* triclinic Sr(IO3)2 (P-1): r2SCAN meta-GGA energy above the hull (EAH) 0.0 meV/atom, cohesive energy E_c 3.51 eV atom⁻¹, density ρ 5.00 g/cm³, ΔH_f (incl. SOC) -1.121 eV atom⁻¹; vs observed: density 5.045 g/cm³ (288 K), formation enthalpy -1019.2 kJ/mol (298 K)
* orthorhombic Nb2Ru3Zn (Cmmm): r2SCAN meta-GGA plasma energy 3.16 eV, rms electron group velocity at E_F 5.00 ×10⁵ m/s, ρ_0λ product 25.6 ×10⁻¹⁶ Ω m², minimum unscreened plasma frequency 2.64 eV, maximum plasma frequency 3.72 eV, ρλ along the most favorable axis 18.6 ×10⁻¹⁶ Ω m²
* monoclinic Zn3In36CrN40 (Pm): r2SCAN meta-GGA formation energy with respect to competing phases 35 meV/atom
* orthorhombic Nb14PdPt (Cmmm): r2SCAN meta-GGA volume per atom 17.6 Å³ per atom
* In6GaSn2 (C2/m): r2SCAN meta-GGA reflectivity at 450 nm 87 %, reflectivity at 550 nm 87 %, reflectivity at 633 nm 87 %, reflectivity at 650 nm 87 %
* rhombohedral ordered InBr0.8Cl0.2 (R-3m): r2SCAN+rVV10 m_e* (DOS) 0.30 m₀, effective conduction band density of states (300 K) 4.2e+18 cm^-3, gap to the next-higher conduction band 0.95 eV, hole effective mass 0.30 m₀, hole DOS effective mass 0.65 m₀, effective density of states in the valence band at 300 K 1.3e+19 cm^-3
* trigonal LaAlWO6 (P312): DFT (PBEsol) lowest zone-center optical phonon frequency (negative if imaginary) 101.7 cm⁻¹, mean high-frequency relative permittivity 4.523, mean long-wavelength refractive index 2.127, birefringence (n_e − n_o) -0.044
* orthorhombic Ca2SnO4 (Pbam), pressure: 9 GPa: r2SCAN meta-GGA lowest zone-center optical phonon frequency (negative if imaginary) 112.5 cm⁻¹, mean high-frequency relative permittivity 3.660, mean long-wavelength refractive index 1.913
* tetragonal RuFe3Zn4 (P4/mmm): vdW-DF2 volume per atom 14.2 Å³ per atom
* NbW2MoC4 (Cmm2): PET-OMat-S (machine-learned potential) bulk modulus K 340 GPa
* triclinic NaBaP3O9·3H2O (P-1): r2SCAN + spin-orbit coupling r2SCAN band gap with spin-orbit coupling 6.06 eV
* orthorhombic LaSnBi (Cmcm): r2SCAN+rVV10 magnetic moment 0.00 Bohr magnetons per atom
* rhombohedral ordered In0.75Al0.25P (R3m), +1.5% shear deformation between [11-20] and [0001]: DFT (PBEsol) (remark: without LO-TO splitting) highest phonon wavenumber at q = 0 (without LO–TO splitting) 429 cm⁻¹
* tetragonal NbPt5Al (P4/mmm): r2SCAN meta-GGA real part ε_1 of the complex permittivity for 633 nm light 15, imaginary part of the dielectric constant at a wavelength of 633 nm 35
* tetragonal Y3HfPd12 (P4/mmm): r2SCAN meta-GGA Im ε_inter at ħω = 0.5 eV 16, Im ε_inter at ħω = 0.75 eV 6.0, Im ε_inter at ħω = 1 eV 7.9, Im ε_inter at ħω = 1.25 eV 6.1, Im ε_inter at ħω = 1.5 eV 5.3, Im ε_inter at ħω = 2 eV 21
* orthorhombic Rh2TaGe (Cmcm): r2SCAN meta-GGA volume per atom 15.2 Å³ per atom
* Sr2AgP (R-3m): HSE06 hybrid DFT theoretical direct gap E_g^dir 1.14 eV, bandgap calculated with spin–orbit coupling (SOC) 1.04 eV
* Cr/ZnTe(001) stack: r2SCAN with HSE06 band edges (remark: this method failed a lab check: a barrier's change between two contacts on one III–V crystal; this method failed a lab check: a barrier's change between two nitrides or other such compounds on Si or Ge) n-type Schottky barrier 1.47 eV, p-type Schottky barrier 0.49 eV
* BaAu2SiS4 (I222): r2SCAN+rVV10 energy above the hull (EAH) 29 meV/atom, cohesive energy E_c 4.35 eV atom⁻¹, density ρ 5.95 g/cm³, ΔH_f (incl. SOC) -0.972 eV atom⁻¹
* BaCa14La (P4/mmm): r2SCAN meta-GGA d ln M/d ln V 0.33
* trigonal Mg7Ag2In (P3m1): r2SCAN meta-GGA plasma energy 5.74 eV, rms electron group velocity at E_F 8.66 ×10⁵ m/s, ρ_0λ product 13.8 ×10⁻¹⁶ Ω m², minimum unscreened plasma frequency 4.93 eV, maximum plasma frequency 6.11 eV, ρλ along the most favorable axis 12.5 ×10⁻¹⁶ Ω m²
* tetragonal Zr2Nb2Ru (I4/mmm): r2SCAN meta-GGA plasma energy 4.65 eV, rms electron group velocity at E_F 4.09 ×10⁵ m/s, ρ_0λ product 9.87 ×10⁻¹⁶ Ω m², minimum unscreened plasma frequency 2.53 eV, maximum plasma frequency 5.40 eV, ρλ along the most favorable axis 7.44 ×10⁻¹⁶ Ω m²
* orthorhombic ZrCr2 (Cmcm): PBEsol+DMFT at 600 K with a fixed double counting magnetic-ion PDOS normalized to the total DOS at the poorer DMFT gap edge (0 when the gap is absent or determined by a wide band) 0.00 %
* monoclinic Y2Ru2Sn (C2/c): r2SCAN meta-GGA single-crystal elastic constant C46 6.9 GPa
* triclinic Cr3Sb(PO4)6 (P1): r2SCAN+U P 3p orbital occupancy per atom 1.0, barycentre of the filled part of the P 3p band referenced to the valence band edge E_v -5.57 eV, O 2p orbital occupancy per atom 5.0, barycentre of the filled part of the O 2p band referenced to the valence band edge E_v -3.34 eV
* monoclinic Ca2Au3Si (Cm): r2SCAN meta-GGA ρλ product along the least favorable axis 23.9 ×10⁻¹⁶ Ω m²
* orthorhombic SrPdPb (Pnma), (110) facet: r2SCAN meta-GGA γ_surf 0.73 J m-2
* tetragonal ZrNbCB (P4/mmm): DFT (PBEsol) volume per atom 12.3 Å³ per atom
* Ti5Ru6 (Immm), -1% biaxial strain in the (100) plane: DFT (PBEsol) volume per atom 14.6 Å³ per atom
* orthorhombic MgZnSiO4 (Pnma), (100) facet: r2SCAN meta-GGA γ_surf 1.19 J m-2
* Sr2AgRhO5 (Cmcm): r2SCAN meta-GGA minimum Rh–O interatomic distance 1.90 Å, minimum Ag–O interatomic distance 2.22 Å, minimum Sr–O interatomic distance 2.50 Å
* orthorhombic Ba2AgSi3 (Fddd), point defect v_Ba, 16g site at (0.12, 0.12, 0.0), under growth conditions most favorable to the defect: r2SCAN with HSE06 band edges defect formation energy of the 0 charge state for E_F at the valence band edge 1.90 eV, defect formation energy of the -1 charge state for E_F at the valence band edge 1.90 eV, defect formation energy of the -2 charge state for E_F at the valence band edge 1.94 eV